DFT results

With r2SCAN+rVV10, we obtain for Rb₄PdPtAs₂ (space group C2/m, No. 12) a saturation magnetic polarisation Js of 0.052 T and an electron spin polarisation at εF of -32 %.
Calculations on TiCoNi₂ (space group Amm2, No. 38) with r2SCAN yield a saturation magnetic polarisation Js of 0.23 T and an electron spin polarisation at εF of -74 %.
With r2SCAN, we obtain for Mn₂GaS₄ (space group Fd3̄m, No. 227) a saturation magnetic polarisation Js of 0.79 T and an electron spin polarisation at εF of 93 %.
Calculations on Mg2NiPd (space group P4/mmm) with r2SCAN yield a saturation magnetic polarisation Js of 0.066 T and an electron spin polarisation at εF of 11 %.
Calculations on La₂NiRh₄Sb₃ (space group P4̄m2, No. 115) with r2SCAN yield a saturation magnetic polarisation Js of 0.046 T and an electron spin polarisation at εF of -38 %.
With r2SCAN, we obtain for Mn2RuRh (space group P4/mmm) a saturation magnetic polarisation Js of 1.54 T and an electron spin polarisation at εF of 73 %.
With r2SCAN+U, we obtain for Ba₂Fe(HP₂O₇)(P₂O₇) (space group P1, No. 1) a saturation magnetic polarisation Js of 0.21 T.
With r2SCAN+rVV10, we obtain for K₄Ce₃InS₈ (space group R3̄m, No. 166) a saturation magnetic polarisation Js of 0.078 T and an electron spin polarisation at εF of 85 %.
Calculations on CsUPo₂ (space group P6₃/mmc, No. 194) with r2SCAN+rVV10 yield a saturation magnetic polarisation Js of 0.20 T.
Calculations on KSrF4 (space group I41/amd) with r2SCAN yield a saturation magnetic polarisation Js of 0.11 T and an electron spin polarisation at εF of -100 %.
With r2SCAN, we obtain for Fe₃Pd₁₂Au (space group P4/mmm, No. 123) a saturation magnetic polarisation Js of 0.70 T and an electron spin polarisation at εF of -47 %.
With r2SCAN, we obtain for FeCo₂Ir (space group P4/mmm, No. 123) a saturation magnetic polarisation Js of 1.83 T and an electron spin polarisation at εF of -31 %.
Calculations on V₂FeCo (space group P4/mmm, No. 123) with r2SCAN yield a saturation magnetic polarisation Js of 0.30 T and an electron spin polarisation at εF of -11 %.
Calculations on KSrCrO₄ (space group Pnma, No. 62) with r2SCAN+U yield a saturation magnetic polarisation Js of 0.11 T.
Calculations on NaTl₂MnCl₆ (space group I4/m, No. 87) with r2SCAN+U+rVV10 yield a saturation magnetic polarisation Js of 0.19 T.
Calculations on Ti₅Al₂Sn (space group I4/mcm, No. 140) with r2SCAN yield a saturation magnetic polarisation Js of 0.18 T and an electron spin polarisation at εF of -1 %.
With r2SCAN, we obtain for Sc6Ir5Pt (space group Cmmm) a saturation magnetic polarisation Js of 0.015 T and an electron spin polarisation at εF of 23 %.
Calculations on CoInCr₄Se₈ (space group F4̄3m, No. 216) with r2SCAN yield a saturation magnetic polarisation Js of 0.38 T.
Calculations on KGdP₂O₇ (space group C2, No. 5) with r2SCAN yield a saturation magnetic polarisation Js of 0.52 T.
With r2SCAN+U, we obtain for Sr₂MnCrO₆ (space group Fm3̄m, No. 225) a saturation magnetic polarisation Js of 0.11 T and an electron spin polarisation at εF of -100 %.
With r2SCAN, we obtain for Ti2Mn3Sb2 (space group R3m) a saturation magnetic polarisation Js of 0.64 T and an electron spin polarisation at εF of -75 %.
Calculations on hollandite-type KCr₄O₈ with r2SCAN+U yield a saturation magnetic polarisation Js of 0.75 T and an electron spin polarisation at εF of 100 %. When it is measured, the saturation moment per atom is 0.68 μB.
Calculations on KSr₃(CO₃)₄ (space group R32, No. 155) with r2SCAN yield a saturation magnetic polarisation Js of 0.038 T and an electron spin polarisation at εF of -97 %.
Calculations on AgPu₄O₁₂ (space group C2/m, No. 12) with r2SCAN yield a saturation magnetic polarisation Js of 0.29 T and an electron spin polarisation at εF of 100 %.
With r2SCAN, we obtain for Y₂MgFe (space group P4/mmm, No. 123) a saturation magnetic polarisation Js of 0.22 T.
Calculations on HfFe₄In (space group F4̄3m, No. 216) with r2SCAN yield a saturation magnetic polarisation Js of 1.17 T and an electron spin polarisation at εF of -61 %.
With r2SCAN+rVV10, we obtain for Rb3AcNp2Te6 (space group C2/m) a saturation magnetic polarisation Js of 0.19 T.
With r2SCAN, we obtain for Ni₅Pt (space group Cmmm, No. 65) a saturation magnetic polarisation Js of 0.72 T and an electron spin polarisation at εF of -75 %.
With r2SCAN, we obtain for Y₁₆Mg₃Ir₄Al (space group R3m, No. 160) a saturation magnetic polarisation Js of 0.035 T and an electron spin polarisation at εF of 4 %.
With r2SCAN+rVV10, we obtain for Rb₃AcU₂Te₆ (space group C2/m, No. 12) a saturation magnetic polarisation Js of 0.14 T.
Calculations on Ti₂CrNiIr₂Al₂ (space group P4̄m2, No. 115) with r2SCAN yield a saturation magnetic polarisation Js of 0.10 T and an electron spin polarisation at εF of -2 %.
Calculations on CsSrPuBr₆ (space group P3̄1c, No. 163) with r2SCAN+rVV10 yield a saturation magnetic polarisation Js of 0.15 T.